DFT results

- rhombohedral SrGa2As2O7 in R32, F incorporated on the O sublattice (F_O), site 3b at 0 0 0.5: HSE06 (remark: The perfect crystal gains by a distortion that a defect or a carrier set off in another calculation, so it is probably unstable at 0 K, and these numbers are for the undistorted form) transition level above valence band (+1/-1) 3.40 eV, transition level below conduction band (+1/-1) 1.98 eV
- Ag2CdGeTe2Se2 in C2, F on Se's site: r2SCAN+rVV10 with HSE06 band edges transition level above valence band (+1/-1) 0.55 eV, transition level below conduction band (+1/-1) 0.25 eV
- YInF6 in Fm-3m, interstitial H: DD-RSH-CAM transition level above valence band (+1/-1) 9.47 eV, transition level below conduction band (+1/-1) 3.80 eV
- cubic GaAl3Sb4 in P-43m, O incorporated on the Sb sublattice (O_Sb): r2SCAN+rVV10 with HSE06 band edges (remark: further charges may be stable) transition level above valence band (+1/-1) 0.60 eV, transition level below conduction band (+1/-1) 0.53 eV
- trigonal AgScSe2 in P-3m1, interstitial Ag (Ag_i): DD-RSH-CAM transition level above valence band (+1/0) 1.70 eV, transition level below conduction band (+1/0) 0.02 eV
- orthorhombic InGa2N3 in Cmc2_1, Mg incorporated on the In sublattice (Mg_In): r2SCAN with HSE06 band edges transition level above valence band (0/-1) 0.09 eV, transition level below conduction band (0/-1) 2.07 eV
- cubic Li2MgSi in P-43m, Al incorporated on the Si sublattice (Al_Si): r2SCAN with HSE06 band edges transition level above valence band (0/-1) 0.01 eV, transition level below conduction band (0/-1) 0.49 eV
- monoclinic Dy(IO3)3 in P2_1/c, F incorporated on the O sublattice (F_O), site 4e at 0.37 0.66 0.05: HSE06 (remark: 4f levels left out) transition level above valence band (+1/0) 2.41 eV, transition level below conduction band (+1/0) 2.50 eV, transition level above valence band (0/-1) 2.99 eV, transition level below conduction band (0/-1) 1.91 eV
- 4H-SiC, H–O complex (H_i–O_i): r2SCAN transition level above valence band (+1/-1) 1.97 eV
- amorphous Al2O3, interstitial Co, mean over sites: HSE06 (remark: this method failed its lab check; a learned potential made the glass; often metastable) transition level above valence band (+3/+2) -0.10 eV, transition level below conduction band (+3/+2) 5.56 eV
- rutile SnO2, Nb–vacancy complex (Nb_Sn–V_O): r2SCAN transition level above valence band (+3/+1) 1.32 eV
- tetragonal LuTaO4 in I4_1/a, Zr incorporated on the Lu sublattice (Zr_Lu): HSE06 transition level above valence band (+1/0) 5.27 eV, transition level below conduction band (+1/0) 0.74 eV, transition level above valence band (0/-1) 5.79 eV, transition level below conduction band (0/-1) 0.22 eV